Calculated properties

Q: What does r²SCAN give for Sr2InHfO6 in P21/c?
A: The resistivity times mean free path along worst axis is 41.1 ×10⁻¹⁶ Ω m² and the spin polarisation of current is -100 %.

Task: estimate the r²SCAN result for Hf2GaBi3 in P-4m2.
Answer: resistivity times mean free path along worst axis 44.6 ×10⁻¹⁶ Ω m²

Task: estimate the r²SCAN result for Ca4Ga2Sn5 in P2/m.
Answer: resistivity times mean free path along worst axis 38.6 ×10⁻¹⁶ Ω m²

Task: estimate the r²SCAN result for Pd3Se2 in R32.
Answer: resistivity times mean free path along worst axis 21.9 ×10⁻¹⁶ Ω m²

Q: What does r²SCAN give for Zr8C2O in C2/m?
A: The resistivity times mean free path along worst axis is 34.9 ×10⁻¹⁶ Ω m².

Task: estimate the r²SCAN result for Ca2LaPt2 in P21/m.
Answer: resistivity times mean free path along worst axis 45.8 ×10⁻¹⁶ Ω m²

Task: estimate the r²SCAN result for YAg2Zn2 in I4/mmm.
Answer: resistivity times mean free path along worst axis 11.3 ×10⁻¹⁶ Ω m²

Task: estimate the r²SCAN result for Mg5Pd6In in Immm.
Answer: resistivity times mean free path along worst axis 11.9 ×10⁻¹⁶ Ω m²

Q: What does r²SCAN give for Ti6Si2B in P-62m?
A: The resistivity times mean free path along worst axis is 44.1 ×10⁻¹⁶ Ω m².

Q: What does r2SCAN+U+rVV10 give for Cu2MoBr6 in C2/m?
A: The resistivity times mean free path along worst axis is 114 ×10⁻¹⁶ Ω m² and the spin polarisation of current is -100 %.

Task: estimate the r²SCAN result for La2TiIr3P4 in P-4m2.
Answer: resistivity times mean free path along worst axis 363 ×10⁻¹⁶ Ω m²

Q: What does r²SCAN give for Y4PtCu3 in Pmm2?
A: The resistivity times mean free path along worst axis is 29.9 ×10⁻¹⁶ Ω m².

Q: What does r²SCAN give for YNb2Pd9 in I4/mmm?
A: The resistivity times mean free path along worst axis is 35.9 ×10⁻¹⁶ Ω m².

Task: estimate the r²SCAN result for SrZnAl3 in I4mm.
Answer: resistivity times mean free path along worst axis 55.9 ×10⁻¹⁶ Ω m²

Task: estimate the r²SCAN result for YSc4Mg5 in P4/mmm.
Answer: resistivity times mean free path along worst axis 20.9 ×10⁻¹⁶ Ω m² and spin polarisation of current 0.0 %

Q: What does r²SCAN give for PaSc2Fe2 in Immm?
A: The resistivity times mean free path along worst axis is 65.6 ×10⁻¹⁶ Ω m².

Task: estimate the r2SCAN+rVV10 result for BaAu2BiP in P21/m.
Answer: resistivity times mean free path along worst axis 505 ×10⁻¹⁶ Ω m²

Task: estimate the r²SCAN result for Ni4GeSi in Pnma.
Answer: resistivity times mean free path along worst axis 28.7 ×10⁻¹⁶ Ω m²

Task: estimate the r²SCAN result for Ni2IrZn3 in P-3m1.
Answer: resistivity times mean free path along worst axis 20.5 ×10⁻¹⁶ Ω m²

Q: What does r²SCAN give for Y2Pd3GaGe4 in P-4m2?
A: The resistivity times mean free path along worst axis is 54.2 ×10⁻¹⁶ Ω m².

Q: What does r²SCAN give for La2Ir4AlGe3 in P-4m2?
A: The resistivity times mean free path along worst axis is 25.9 ×10⁻¹⁶ Ω m².

Q: What does r²SCAN give for Mg2Pd2Al in C2/c?
A: The resistivity times mean free path along worst axis is 26.4 ×10⁻¹⁶ Ω m².

Q: What does r²SCAN give for CaAu2Ga in P63/mmc?
A: The resistivity times mean free path along worst axis is 22.9 ×10⁻¹⁶ Ω m².

Q: What does r²SCAN give for NbCoNiPt in Pmmm?
A: The resistivity times mean free path along worst axis is 26.9 ×10⁻¹⁶ Ω m².

Q: What does r²SCAN give for Ca2Pd2Zn in C2/c?
A: The resistivity times mean free path along worst axis is 22.8 ×10⁻¹⁶ Ω m².

Q: What does r²SCAN give for Ba2Pt2In3 in C2/m?
A: The resistivity times mean free path along worst axis is 34.0 ×10⁻¹⁶ Ω m².

Task: estimate the r²SCAN result for Th4Ge3N2 in C2/m.
Answer: resistivity times mean free path along worst axis 357 ×10⁻¹⁶ Ω m²

Task: estimate the r²SCAN result for Ba3EuNb2O9 in P-3m1.
Answer: resistivity times mean free path along worst axis 112 ×10⁻¹⁶ Ω m² and spin polarisation of current 100 %

Task: estimate the r²SCAN result for CaPaV2O8 in I-4m2.
Answer: resistivity times mean free path along worst axis 110 ×10⁻¹⁶ Ω m² and spin polarisation of current 100 %

Q: What does r²SCAN give for MnPd4Au3 in I4/mmm?
A: The resistivity times mean free path along worst axis is 16.0 ×10⁻¹⁶ Ω m² and the spin polarisation of current is 40 %.

Q: What does r²SCAN give for Ca2AuSn in P4/mmm?
A: The resistivity times mean free path along worst axis is 40.5 ×10⁻¹⁶ Ω m².

Task: estimate the r²SCAN result for Pt14CuGa in Amm2.
Answer: resistivity times mean free path along worst axis 16.7 ×10⁻¹⁶ Ω m²